[BEEF-vdW] Fe2P-type Pt2Ge: a-axis lattice constant = 6.816 Å, c lattice constant = 3.600 Å [measured: a = 6.683, c = 3.527 Å (Fe2P type)]
[r2SCAN+rVV10] HfTe2/ML GeSe junction: energy per unit area to separate the interface into unrelaxed slabs = 0.305 J/m², interlayer spacing at the contact = 3.44 Å, contact work function = 4.87 eV, vacuum level shift on adding the 2D layer = 0.00844 eV
[r2SCAN+U shifted to the HSE06 gap] Li5Co3O8 (space group #1): refractive index for 589 nm light polarised at an angle of 21° to the b-axis = 2.42, RI at 589 nm (vibration direction 39° from a) = 2.73, n (λ = 589 nm, E at 40° to c) = 2.84
[r²SCAN] fluorite-type HoH2: ε2^inter(3 eV) = 7.3, ε2^inter(5 eV) = 4.6
[r2SCAN+rVV10] La2AgAlSe5 (space group #36): Vzz(Ag) = 2.20 ×10²¹ V/m², Ag quadrupolar asymmetry parameter ηQ = 0.44, Vzz(Al) = 0.55 ×10²¹ V/m², Al quadrupolar asymmetry parameter ηQ = 0.68, magnitude of the Al quadrupole coupling constant = 1.95 MHz, highest Al NQR frequency = 0.544 MHz
[r²SCAN] Ba3Si2B6O16 (space group #2): lattice vibrational free energy at 50 K = 105 meV per atom, lattice vibrational free energy at 100 K = 104 meV per atom, lattice vibrational free energy at 200 K = 97 meV per atom, lattice vibrational free energy at 298 K = 85 meV per atom, lattice vibrational free energy at 600 K = 19 meV per atom, lattice vibrational free energy at 1000 K = -118 meV per atom
[r²SCAN] Sr3VO6 (space group #36): rms atomic displacement of strontium per Cartesian direction at 0 K = 0.043 Å, rms atomic displacement of vanadium per Cartesian direction at 0 K = 0.041 Å, rms atomic displacement of oxygen per Cartesian direction at 0 K = 0.064 Å
[r2SCAN+rVV10] ordered Ba0.5Sr0.5As (space group #189): Bader partial charge averaged over Ba sites = 1.27 e, Bader partial charge averaged over Sr sites = 1.43 e, Bader partial charge averaged over As sites = -1.35 e
[r²SCAN] Sc2Rh5SnSi2 (space group #127): bare Drude plasma energy = 4.03 eV, lowest principal unscreened plasma frequency = 2.06 eV, lowest plasmon energy = 18.52 eV, solar-weighted absorptance of an optically thick sample = 46 %, visible light transmittance of a 10 nm film = 27 %, spectral width of the hyperbolic regime = 0.00 eV
[r2SCAN+U] CeAc2CoO6 (space group #14): energy separation to the next valence band of the same spin = 0.11 eV
[r²SCAN] Pt5Zn3 (space group Cmmm): bulk elastic modulus = 214 GPa
[GGA-PBEsol] MgSc2Sn (space group #123): cell volume per atom = 21.6 Å3/atom
[HSE06 with spin–orbit coupling] Ca5Al2P6 (space group Pbam), holes: thermopower S with 1e+18 carriers/cm³ at 600 K = 635 μV/K, thermopower S with 1e+19 carriers/cm³ at 600 K = 436 μV/K, thermopower S with 1e+20 carriers/cm³ at 600 K = 237 μV/K, thermopower S with 1e+21 carriers/cm³ at 600 K = 31 μV/K
[r2SCAN+U] NiCrV4O12 (space group #1): Curie temperature = 42 K, mean-field estimate of the ordering temperature = 158 K, ΘCW = 60 K, magnon bandwidth W = 120 meV, spin-wave stiffness = 90 meV Å², exchange stiffness A = 0.31 pJ/m
[r²SCAN] Sc5RuRh4 (space group P4/mmm): Sc–Rh nearest-neighbor distance = 2.75 Å, Sc–Ru nearest-neighbor distance = 2.75 Å
[r2SCAN+rVV10] rock-salt NdS(100)/cubic LaCd(110) stack: separation work = 0.993 J/m², d_min (film–substrate) = 2.88 Å, contact potential difference V_CPD = -0.954 eV
[r²SCAN] BaNi4Sb2 (space group R-3m): plasma frequency ωp = 3.52 eV, r.m.s. Fermi speed = 4.25 ×10⁵ m/s, λ × ρ0 = 17.9 ×10⁻¹⁶ Ω m², minimum unscreened plasma frequency = 1.34 eV, Drude plasma energy (maximum over directions) = 4.20 eV, ρ0λ along the best axis = 12.6 ×10⁻¹⁶ Ω m²
[GGA-PBEsol] La4AgAuGe4 (space group Cm): average distance from the Ge site to its first coordination shell = 2.598 Å
[a learned potential, harmonic, on a structure that the potential relaxed and DFT didn't] TiRu4Si3 (space group #141): lowest Γ-point optical phonon frequency from a machine-learned potential (negative if imaginary) = 92 cm-1, ω_max(Γ) (MLIP, no LO-TO splitting) = 462 cm-1, lowest phonon frequency at cell-doubling wavevectors from a machine-learning potential (negative if imaginary) = 77 cm-1, wavenumber of the largest imaginary mode from a machine-learned force field (written as negative, 0 if absent) = 0 cm-1, upper limit of the phonon spectrum predicted by an ML potential = 462 cm-1, average phonon frequency from a machine-learning interatomic potential = 251 cm-1
[r2SCAN+rVV10] C9H10N2O5 (space group #2): G = 8.1 GPa, Young's modulus = 20.8 GPa, Poisson's ratio ν = 0.28, density = 1.64 g cm⁻³, B = 13.9 GPa, universal elastic anisotropy (AU) = 4.4
[r2SCAN+U] Li2CuF4 (space group #91): Li–F nearest-neighbor distance = 1.89 Å, Cu–F nearest-neighbor distance = 1.92 Å
[r2SCAN+rVV10] GaSnBrCl4 (space group C2/m): average Bader volume per Ga atom = 11.0 Å³, average Bader volume per Sn atom = 24.3 Å³, average Bader volume per Br atom = 38.6 Å³, average Bader volume per Cl atom = 34.0 Å³
[RPA+ on HSE06's orbitals] Y3Al5O12, Fe_i migration, garnet, charge state +3, unpaired electrons: 5 (remark: this method missed its lab check): 3D migration barrier = 0.95 eV
[r2SCAN+rVV10] C15H20Cl2SiZr (space group P-1): electron mass 23° off the a-axis = 16 m_0, effective mass of electrons at an angle of 16° to [1−1−1] = 30 m_0, effective mass of electrons at an angle of 17° to [01−1] = 35 m_0